DFT results

| formula | space group | system | functional | remark | result |
|---|---|---|---|---|---|
| Ba1 Sb1 | P-62m, No. 189 | - | r2SCAN+rVV10 | - | incompressibility 31 GPa |
| Ag3 Mn1 Pd4 | I4/mmm, No. 139 | - | DFT (r2SCAN) | - | DOS at the Fermi level 0.32 per eV per atom |
| Li2C2O4·10H2O | P-1 | - | hybrid DFT (HSE06) | - | calculated smallest direct band-gap energy Eg,dir 5.33 eV |
| MnCoAsP7 | Cc | - | DFT-PBE | - | net magnetization 0.00 μB per atom |
| ScPdZn | Cmcm | - | DFT (r2SCAN) | - | V/N 17.1 Å^3/atom |
| S2 Se1 Tl6 | P31m, No. 157 | - | r2SCAN+rVV10 | - | incompressibility 23 GPa |
| P-Cu2WS4 | - | - | r2SCAN + spin-orbit coupling | - | intrinsic thermopower at 900 K 32 μV/K |
| PuSe | R-3m | - | DFT (r2SCAN) | - | ρλ product along the least favorable axis 164 ×10⁻¹⁶ Ω m² |
| Gd1 Rh1 Si2 Tc1 | I-4m2, No. 119 | - | DFT (r2SCAN) | - | μ_0M_s 1.02 T; Fermi-level spin polarization -16 % |
| antifluorite K2PtCl6 | Fm-3m | interstitial Cl | r2SCAN+rVV10 with HSE06 band edges | further charges may be stable | ZPL energy for hole capture by the -1 charge state 1.82 eV; Franck–Condon shift for hole capture at charge -1 0.91 eV; photoluminescence peak energy for radiative recombination of a valence-band hole with the defect in charge state -1 0.90 eV; PL band width W(300 K) for hole capture by the -1 state 0.51 eV |
| Ag1 Au2 Ca2 In3 Y1 | Amm2, No. 38 | - | DFT (r2SCAN) | - | Ca-site Vzz 1.02 ×10²¹ V/m²; ηQ(Ca) 0.67; unsigned quadrupole coupling constant (QCC) of Ca 1.01 MHz; highest-frequency Ca NQR line 0.206 MHz; Y-site Vzz 3.03 ×10²¹ V/m²; ηQ(Y) 0.41 |
| Al2 Ca1 N6 Si2 Sr1 | P1, No. 1 | at 300 K | DFT (r2SCAN) | - | median mean free path (MFP) of heat-conducting phonons 160 nm; median group velocity vg of the heat carriers 4.6 km s⁻¹; median τ of heat-carrying phonons 23 ps |